DFT-r2SCAN gives Ti3NbGe2C2 (P3m1) (remark: metallic, and in good metals electrons carry most of the heat) a ratio of bulk to shear moduli (K/G) of 1.72, a speed of sound (longitudinal) of 7.09 km/s, a transverse sound velocity of 4.06 km/s, a mean sound velocity vm of 4.51 km/s, a T_Debye of 564 K and a minimum lattice thermal conductivity κ_min of 1.5 W/m·K.

r2SCAN+D3(BJ) gives PtSSe3Ti (No. 6) (+1.5% biaxial strain in the (100) plane) a lowest zone-center optical phonon frequency (negative if imaginary) of 87.74 cm⁻¹.

DFT-r2SCAN predicts that Cu4Si2Sn2Y3 (No. 71) has a ΔEf of -0.64 eV atom⁻¹.

DFT-r2SCAN gives a-Al0.5Dy0.5O1.09N0.27 on a 4H-SiC substrate (remark: a learned potential made the glass) a dielectric layer mass density of 5.978 g/cc and a gate dielectric optical permittivity ε_opt of 3.638.

r2SCAN+rVV10 gives AuPTe2Y4 (No. 10) a lightness (L*) of 56, a colour parameter a* of 1, a color parameter b* of -11 and a chroma C* of 11.

DFT-r2SCAN gives Sc2Zr (No. 12) a net magnetization of 0.20 μ_B/atom.

r2SCAN+rVV10 predicts that C9GeSn2 (No. 156) has a mean atomic volume of 9.6 A^3/atom.

DFT-r2SCAN predicts that Nb9Te8 (No. 1) has a shear elastic modulus of 31.1 GPa, a tensile modulus of 77.1 GPa, a Poisson's ratio of 0.24, a mass density of 7.48 g/cc and a B of 46.8 GPa.